First-principles data

KMnCl3 [Pm-3m] was studied in r2SCAN+U, where its strain at the best simple match to Ni(001) that keeps its symmetry equals 2.1 %.